DFT results

Formula; Space group; Theory; Result
SrMg2Ga2; I4/mmm, #139; r²SCAN; "logarithmic mean energy of the phonons that couple in r2SCAN 14.4 meV; product of λ and the phonons' mean square energy in r2SCAN 108 meV²"
epsilon-Au3In; -; r²SCAN; "logarithmic mean energy of the phonons that couple in r2SCAN 5.6 meV; London penetration depth without defects in r2SCAN 30 nm; coherence length without defects in r2SCAN 1141 nm; spread of the superconducting gap over the Fermi surface in r2SCAN 30 %; product of λ and the phonons' mean square energy in r2SCAN 35 meV²"
YPd2In; Fm-3m; r²SCAN; "logarithmic mean energy of the phonons that couple in r2SCAN 7.2 meV; London penetration depth without defects in r2SCAN 42 nm; coherence length without defects in r2SCAN 480 nm; spread of the superconducting gap over the Fermi surface in r2SCAN 50 %; product of λ and the phonons' mean square energy 55 meV²"
Th2Bi; I4/mmm, #139; r²SCAN; "logarithmic mean energy of the phonons that couple in r2SCAN 7.7 meV; product of λ and the phonons' mean square energy 32 meV²"
Zr2Be2SiB; Pmmn, #59; r²SCAN; "logarithmic mean energy of the phonons that couple in r2SCAN 32.6 meV; product of λ and the phonons' mean square energy in r2SCAN 522 meV²"
La3PbN; Pm-3m, #221; r²SCAN; "logarithmic mean energy of the phonons that couple in r2SCAN 11.4 meV; London penetration depth without defects in r2SCAN 62 nm; coherence length without defects in r2SCAN 208 nm; spread of the superconducting gap over the Fermi surface in r2SCAN 36 %; product of λ and the phonons' mean square energy in r2SCAN 181 meV²; depairing current density without defects 13 MA/cm²"
ThPd2Ge2; I4/mmm; r²SCAN; "logarithmic mean energy of the phonons that couple in r2SCAN 10.0 meV; London penetration depth without defects in r2SCAN 48 nm; coherence length without defects in r2SCAN 876 nm; product of λ and the phonons' mean square energy in r2SCAN 83 meV²"
SrNiN; P42/mmc, #131; r²SCAN; "logarithmic mean energy of the phonons that couple in r2SCAN 27.4 meV; product of λ and the phonons' mean square energy in r2SCAN 139 meV²"
Ir2GeSi; Pmc21, #26; r²SCAN; "logarithmic mean energy of the phonons that couple in r2SCAN 3.3 meV; London penetration depth without defects in r2SCAN 72 nm; coherence length without defects in r2SCAN 21 nm; spread of the superconducting gap over the Fermi surface in r2SCAN 69 %; product of λ and the phonons' mean square energy in r2SCAN 271 meV²"
Ca2RhH6; Fm-3m, #225; r²SCAN; "logarithmic mean energy of the phonons that couple in r2SCAN 60.5 meV; product of λ and the phonons' mean square energy in r2SCAN 3105 meV²; thermodynamic critical field at 0 K 0 mT"
ScZnAl2; P4/mmm, #123; r²SCAN; "logarithmic mean energy of the phonons that couple in r2SCAN 23.1 meV; product of λ and the phonons' mean square energy in r2SCAN 144 meV²"
Hf3W2ReGe3; Amm2, #38; r²SCAN; "logarithmic mean energy of the phonons that couple in r2SCAN 12.7 meV; London penetration depth without defects in r2SCAN 108 nm; coherence length without defects 14 nm; spread of the superconducting gap over the Fermi surface in r2SCAN 61 %; product of λ and the phonons' mean square energy in r2SCAN 226 meV²"